Computed values

cubic Ti2ReIr (Fm-3m) by r²SCAN, harmonic => lowest optical phonon frequency ω_opt(Γ) in r2SCAN (< 0 if imaginary) 180 cm^-1, highest optical phonon frequency at the Gamma point calculated with r2SCAN without LO/TO splitting 299 cm^-1, minimum r2SCAN phonon frequency at cell-doubling zone-boundary points (negative if imaginary) 129 cm^-1, r2SCAN imaginary soft-mode frequency (most negative value, 0 if none) 0 cm^-1, phonon cutoff frequency from r2SCAN 395 cm^-1, first moment of the normalized r2SCAN phonon density of states 209 cm^-1
marcasite-type OsSb2, element: Sb by r²SCAN+rVV10, harmonic => lowest optical phonon frequency ω_opt(Γ) in r2SCAN (< 0 if imaginary) 99 cm^-1, highest optical phonon frequency at the Gamma point calculated with r2SCAN without LO/TO splitting 235 cm^-1, minimum r2SCAN phonon frequency at cell-doubling zone-boundary points (negative if imaginary) 59 cm^-1, r2SCAN imaginary soft-mode frequency (most negative value, 0 if none) 0 cm^-1, phonon cutoff frequency from r2SCAN 243 cm^-1, first moment of the normalized r2SCAN phonon density of states 158 cm^-1
hexagonal BaAgHg (P-6m2) by r²SCAN, harmonic => lowest optical phonon frequency ω_opt(Γ) in r2SCAN (< 0 if imaginary) 57 cm^-1, highest optical phonon frequency at the Gamma point calculated with r2SCAN without LO/TO splitting 108 cm^-1, minimum r2SCAN phonon frequency at cell-doubling zone-boundary points (negative if imaginary) 18 cm^-1, r2SCAN imaginary soft-mode frequency (most negative value, 0 if none) 0 cm^-1, phonon cutoff frequency from r2SCAN 118 cm^-1, first moment of the normalized r2SCAN phonon density of states 69 cm^-1